Simulation summary

Calculations on Ga2NiTe4 (P1) (evaluated at temperature T = 300 K) with r²SCAN+rVV10 yield a lattice thermal conductivity of 2.6 W/(m K), an isotopically pure lattice thermal conductivity of 2.7 W/(m K), a lattice thermal conductivity in 100 nm grains of 1.8 W/(m K), a lattice thermal diffusivity of 1.9 mm²/s, an isochoric heat capacity of 1.39 MJ/(m³ K) and a heat capacity weighted anharmonic linewidth percent of frequency of 1.2.
With DFT (r2SCAN), we obtain for Ca2F8Si (C2/m) (evaluated at temperature T = 300 K) a lattice thermal conductivity (a) of 3.7 W/(m K), a lattice thermal conductivity (b) of 3.4 W/(m K) and a lattice thermal conductivity (c) of 5.0 W/(m K).
Calculations on Al2SSe2 (Imm2) (evaluated at temperature T = 600 K) with r²SCAN+rVV10 yield a lattice thermal conductivity of 5.9 W/(m K), an isotopically pure lattice thermal conductivity of 6.0 W/(m K), a lattice thermal conductivity in 100 nm grains of 4.1 W/(m K), a lattice thermal diffusivity of 3.5 mm²/s, an isochoric heat capacity of 1.68 MJ/(m³ K) and a heat capacity weighted anharmonic linewidth percent of frequency of 2.0.
Calculations on NaS7SiY3 (P6_3) (evaluated at temperature T = 300 K) with DFT (r2SCAN) yield a lattice thermal conductivity of 2.0 W/(m K), an isotopically pure lattice thermal conductivity of 2.0 W/(m K), a lattice thermal conductivity in 100 nm grains of 1.5 W/(m K), a lattice thermal diffusivity of 1.1 mm²/s, an isochoric heat capacity of 1.80 MJ/(m³ K) and a heat capacity weighted anharmonic linewidth percent of frequency of 1.8.
With r²SCAN+rVV10, we obtain for orthorhombic tin(II) selenide (Pnma) (evaluated at temperature T = 300 K) a lattice thermal conductivity of 1.7 W/(m K), an isotopically pure lattice thermal conductivity of 1.8 W/(m K), a lattice thermal conductivity in 100 nm grains of 1.4 W/(m K), a lattice thermal diffusivity of 1.2 mm²/s, an isochoric heat capacity of 1.48 MJ/(m³ K) and a heat capacity weighted anharmonic linewidth percent of frequency of 1.8. As measured, SnSe (Pnma) has a thermal conductivity of 0.65 W/(m K) (polycrystal, 300 K, total).
With DFT (r2SCAN), we obtain for ordered Hg0.5Zn0.5S (P-4m2) (evaluated at temperature T = 300 K) a lattice thermal conductivity of 2.4 W/(m K), an isotopically pure lattice thermal conductivity of 2.4 W/(m K), a lattice thermal conductivity in 100 nm grains of 1.9 W/(m K), a lattice thermal diffusivity of 1.4 mm²/s, an isochoric heat capacity of 1.70 MJ/(m³ K) and a heat capacity weighted anharmonic linewidth percent of frequency of 3.4.
Calculations on mullite-type Mn2O5Y (evaluated at temperature T = 300 K) with r²SCAN+U yield a lattice thermal conductivity (a) of 8.0 W/(m K), a lattice thermal conductivity (b) of 11 W/(m K) and a lattice thermal conductivity (c) of 14 W/(m K).
With r²SCAN+rVV10, we obtain for C14H12Co3N2O12 (P-1) (evaluated at temperature T = 300 K) a lattice thermal conductivity (a) of 2.7 W/(m K), a lattice thermal conductivity (b) of 2.5 W/(m K) and a lattice thermal conductivity (c) of 3.1 W/(m K).
Calculations on orthorhombic dicalcium stannide (evaluated at temperature T = 300 K) with DFT (r2SCAN) yield a lattice thermal conductivity of 1.5 W/(m K), an isotopically pure lattice thermal conductivity of 1.5 W/(m K), a lattice thermal conductivity in 100 nm grains of 1.1 W/(m K), a lattice thermal diffusivity of 1.2 mm²/s, an isochoric heat capacity of 1.25 MJ/(m³ K) and a heat capacity weighted anharmonic linewidth percent of frequency of 2.2.
Calculations on suzukiite (BaO7Si2V) (evaluated at temperature T = 300 K) with r²SCAN+U yield a lattice thermal conductivity of 6.4 W/(m K), an isotopically pure lattice thermal conductivity of 6.4 W/(m K), a lattice thermal conductivity in 100 nm grains of 4.4 W/(m K), a lattice thermal diffusivity of 3.0 mm²/s, an isochoric heat capacity of 2.13 MJ/(m³ K) and a heat capacity weighted anharmonic linewidth percent of frequency of 1.6.
With DFT (r2SCAN), we obtain for PrBi2O4Br (P4/mmm) (at 600 K) a lattice thermal conductivity of 2.7 W/(m K), an isotopically pure lattice thermal conductivity of 2.7 W/(m K), a lattice thermal conductivity in 100 nm grains of 2.3 W/(m K), a lattice thermal diffusivity of 1.3 mm²/s, an isochoric heat capacity of 2.17 MJ/(m³ K) and a heat capacity weighted anharmonic linewidth percent of frequency of 7.4.
Calculations on CuSe2O5 (C2/c) (at 300 K) with r²SCAN+rVV10 yield a lattice thermal conductivity of 1.9 W/(m K), an isotopically pure lattice thermal conductivity of 1.9 W/(m K), a lattice thermal conductivity in 100 nm grains of 1.7 W/(m K), a lattice thermal diffusivity of 0.83 mm²/s, an isochoric heat capacity of 2.34 MJ/(m³ K) and a heat capacity weighted anharmonic linewidth percent of frequency of 3.5.